Simulation summary

compound; symmetry; theory; result
SnGe₅Pb₂; R3m; r²SCAN+SOC; "unit-cell volume (hexagonal axes) 700.0 Å³; number of formula units Z 3; volume per atom 29.17 Å³"
Co₄ZnAl₃; P4/mmm; PBEsol; unit-cell volume (8 atoms) 89.97 Å³
Sb₄Te₃; R-3m; r²SCAN+rVV10; "unit-cell volume (hexagonal axes) 694.0 Å³; number of atoms in the cell 21; volume per atom 33.05 Å³"
tantalum metal (Ta); Im-3m; LAK; "unit-cell volume (2 atoms) 38.01 Å³; volume per atom 19.00 Å³"
BaMgIn₃; I-4m2; r2SCAN; "unit-cell volume 294.6 Å³; number of formula units Z 2"
TiSiC2; P3m1; r2SCAN; "unit-cell volume (4 atoms) 46.67 Å³; volume per atom 11.67 Å³"
La₂CoPdO₆; P2₁/c; r²SCAN+U; "unit-cell volume 249.0 Å³; number of atoms in the cell 20"
CdGeNBi; P3m1; RPBE; "unit-cell volume 101.5 Å³; number of atoms in the cell 4; volume per atom 25.38 Å³"
FeGe2; I4/mcm; rVV10; "unit-cell volume (Z = 4) 178.3 Å³; volume per atom 14.85 Å³"
Bi2SbGaS6; R3m; LDA; "unit-cell volume (hexagonal axes, 30 atoms) 668.5 Å³; volume per atom 22.28 Å³"
Nb5Zn; Cmmm; PBEsol; "unit-cell volume 202.8 Å³; number of formula units Z 2"
MgB₂C₄; C2/c; r2SCAN; unit-cell volume (Z = 4) 269.4 Å³